Calculated properties

[DFT-r2SCAN] BaCa(BO3)F (space group Cm), (010) surface, ending in O over CaF, from the bulk band edges: surface ionization energy = 5.81 eV
[HISS] InAlO3 (space group R3c), (11-20) surface, 10.3 Å film: surface ionization energy = 8.17 eV
[r2SCAN+rVV10] In₃AsP₂(010) surface (space group Cc): surface ionization energy = 5.32 eV
[DFT-HSE06] FeSbO₂F₂(111̄) surface (space group C2/c), terminated by F over Sb, from the bulk band edges: surface ionization energy = 6.71 eV
[DFT-HSE06] MgZnCoF6 (space group P-31c), (10-10) surface, ending in ZnF2 (out of ZnCoF4) over CoF2 (out of ZnCoF4) and Mg2F4, from the bulk band edges: surface ionization energy = 7.25 eV
[DFT-HSE06] Au₃F₈(101̄) surface (space group P2₁/c), terminated by F over AuF₂, from the bulk band edges: surface ionization energy = 8.44 eV
[DFT-r2SCAN] Mg₂SeTe(112̄0) surface (space group R3m), 10.9 Å thick layer: surface ionization energy = 6.00 eV
[r2SCAN+rVV10] Sr₄Bi₂O(103) surface (space group I4/mmm), terminated by a half layer of Sr over Bi, from the bulk band edges: surface ionization energy = 2.17 eV
[DFT-HSE06] Ag₂VO₂(PO₄) (silver vanadium phosphorus oxide) (space group C2/m), (201̄) facet, terminated by Ag₂O over 3 O, from the bulk band edges: surface ionization energy = 7.55 eV
[DFT-r2SCAN] Ca2(C2O4)Cl2·2H2O (space group C2/m), (110) surface, ending in Ca over OH, from the bulk band edges: surface ionization energy = 6.59 eV
[DFT-r2SCAN] Ba₂Re₆S₁₁(011̄2) surface (space group R3̄c), terminated by a half layer of S over BaS, from the bulk band edges: surface ionization energy = 4.51 eV
[DFT-HSE06] Rb₂SiH₅F(100) surface (space group I4mm), 5.7 Å thick layer: surface ionization energy = 4.90 eV
[r2SCAN+rVV10] ZnTeO4 (space group P2/c), (010) surface: surface ionization energy = 7.87 eV
[DFT-PBEsol] NaSnBr₃ (sodium tin bromide), Cl on the Br site (next to 3 Na and 3 Sn) in a sheet, substituted fraction x = 1/12: ionization energy = 6.28 eV
[DFT-r2SCAN] Sr₁₄Al₈Ge₃(011̄2) surface (space group R3̄), terminated by 2 Sr over Al, from the bulk band edges: surface ionization energy = 2.79 eV
[DFT-HSE06] KBaAsO4 (space group Pnma), (001) surface, ending in Ba over 2 O, from the bulk band edges: surface ionization energy = 5.83 eV
[DFT-r2SCAN] Ba2MgUO6 (space group Fm-3m), (111) surface, ending in half a plane of Mg over BaO3, from the bulk band edges: surface ionization energy = 4.56 eV
[r2SCAN+U] CuBe₃AlO₅(112̄0) surface (space group P6₃mc): surface ionization energy = 5.16 eV
[r2SCAN+rVV10] PbGeS₂(100) surface (space group P2₁/m): surface ionization energy = 4.17 eV
[r2SCAN+rVV10] luzonite-type InGa₃As₄(210) surface, terminated by As over 2 Ga, from the bulk band edges: surface ionization energy = 4.88 eV
[r2SCAN+D3(BJ)-ATM] ZrO₂ (zirconium dioxide) (space group C2/m), (010) facet, 16.3 Å thick layer: surface ionization energy = 6.67 eV
[r2SCAN+U] beta-cobalt(II) sulfate(100) surface, terminated by a half layer of Co over 3 O, from the bulk band edges: surface ionization energy = 7.76 eV
[DFT-r2SCAN] Sr3CaGe8 (space group R32), (10-14) surface: surface ionization energy = 3.58 eV
[DFT-r2SCAN] AlOF (space group Pmmn), (001) surface: surface ionization energy = 8.24 eV
[r2SCAN+U] Al₂V₄O₉(001) surface (space group C2/c), terminated by V over 3 O, from the bulk band edges: surface ionization energy = 4.05 eV
[r2SCAN+rVV10] Tl₃S₂(001) surface (space group P2₁): surface ionization energy = 4.65 eV
[DFT-HSE06] YRuO3 (space group Pnma), (100) surface, ending in 2 O over Y, from the bulk band edges: surface ionization energy = 5.04 eV
[DFT-r2SCAN] NiTaO4 (space group I41md), (110) surface, 11.6 Å film: surface ionization energy = 7.72 eV
[DFT-HSE06] pyrite-type manganese diselenide(100) surface, terminated by Se over Mn, from the bulk band edges: surface ionization energy = 5.36 eV
[DFT-r2SCAN] tetragonal calcium titanate perovskite(001) surface, terminated by CaO over TiO₂, from the bulk band edges: surface ionization energy = 4.33 eV
[DFT-HSE06] As₂Te₃O₁₁(010) surface (space group P1̄), terminated by O (out of AsTeO) over O, O, AsTe (out of AsTeO) and O, from the bulk band edges: surface ionization energy = 8.09 eV
[DFT-HSE06] tetragonal scheelite BVO(112) surface, terminated by O over O, from the bulk band edges: surface ionization energy = 7.61 eV